Simulation summary

According to r2SCAN+rVV10, Ba3AlBi3 [Cmce] has an electron density of states mass of 0.52 m_e, an effective density of conduction states at 300 K of 9.3e+18 per cm³, a distance to the next conduction band of 0.29 eV, a hole mass of 0.54 m_e, a hole density of states mass of 0.66 m_e and an effective density of valence states at 300 K of 1.4e+19 per cm³. According to r2SCAN+U, RbNiPO4 [R-3] has an electron density of states mass of 17 m_e, an effective density of conduction states at 300 K of 1.8e+21 per cm³, a distance to the next conduction band of its spin of 0.00 eV, a hole mass of 7.6 m_e, a hole density of states mass of 11 m_e and an effective density of valence states at 300 K of 9.4e+20 per cm³. According to r2SCAN+rVV10, LiCdTeI [R3m] has an electron density of states mass of 0.18 m_e, an effective density of conduction states at 300 K of 1.9e+18 per cm³, a distance to the next conduction band of 2.02 eV, a hole mass of 0.65 m_e, a hole density of states mass of 1.8 m_e and an effective density of valence states at 300 K of 6.1e+19 per cm³. According to r2SCAN, Na7Y2(P3O10)(P2O7)2 [P2/c] has an electron density of states mass of 0.57 m_e, an effective density of conduction states at 300 K of 1.1e+19 per cm³, a distance to the next conduction band of 0.46 eV, a hole mass of 17 m_e, a hole density of states mass of 9.6 m_e and an effective density of valence states at 300 K of 7.5e+20 per cm³. At the r2SCAN+U level, BaFe2Nb2(PO4)6 [R3] shows an electron density of states mass of 15 m_e, an effective density of conduction states at 300 K of 1.5e+21 per cm³, a distance to the next conduction band of its spin of 0.01 eV, a distance to the conduction bottom of the other spin of 0.00 eV, a hole mass of 14 m_e and a hole density of states mass of 8.8 m_e. According to r2SCAN+rVV10, YAuSnTe3 [P2_1/m] has an electron density of states mass of 1.8 m_e, an effective density of conduction states at 300 K of 6e+19 per cm³, a distance to the next conduction band of 0.00 eV, a hole mass of 0.40 m_e, a hole density of states mass of 1.3 m_e and an effective density of valence states at 300 K of 3.9e+19 per cm³. According to r2SCAN+U, CaMnO2 [P2_1/m] has an electron density of states mass of 0.39 m_e, an effective density of conduction states at 300 K of 6.1e+18 per cm³, a distance to the next conduction band of its spin of 0.38 eV, a hole mass of 2.2 m_e, a hole density of states mass of 5.1 m_e and an effective density of valence states at 300 K of 2.9e+20 per cm³. According to r2SCAN, lithium triniobate [P2_1/c] has an electron density of states mass of 5.9 m_e, an effective density of conduction states at 300 K of 3.6e+20 per cm³, a distance to the next conduction band of 0.00 eV, a hole mass of 4.9 m_e, a hole density of states mass of 5.6 m_e and an effective density of valence states at 300 K of 3.3e+20 per cm³. According to r2SCAN+U+rVV10, Rb2MoI2Cl4 [I4/mmm] has an electron density of states mass of 3.7 m_e, an effective density of conduction states at 300 K of 1.8e+20 per cm³, a distance to the next conduction band of its spin of 1.12 eV, a hole mass of 2.2 m_e, a hole density of states mass of 3.8 m_e and an effective density of valence states at 300 K of 1.9e+20 per cm³. According to r2SCAN+rVV10, Rb2BaSnSe4 [I-42m] has an electron density of states mass of 0.38 m_e, an effective density of conduction states at 300 K of 6e+18 per cm³, a distance to the next conduction band of 1.33 eV, a hole mass of 1.9 m_e, a hole density of states mass of 2.5 m_e and an effective density of valence states at 300 K of 9.7e+19 per cm³. According to r2SCAN+U, Cs7Fe4F15 [P2_1/c] has an electron density of states mass of 0.52 m_e, an effective density of conduction states at 300 K of 9.3e+18 per cm³, a distance to the next conduction band of its spin of 0.27 eV, a hole density of states mass of 27 m_e, an effective density of valence states at 300 K of 3.5e+21 per cm³ and a distance to the next valence band of its spin of 0.00 eV. According to r2SCAN+rVV10, Cs4Ca3InBr12 [Im-3m] has an electron density of states mass of 2.4 m_e, an effective density of conduction states at 300 K of 9.2e+19 per cm³, a distance to the next conduction band of its spin of 2.55 eV, a hole mass of 2.2 m_e, a hole density of states mass of 3.7 m_e and an effective density of valence states at 300 K of 1.8e+20 per cm³.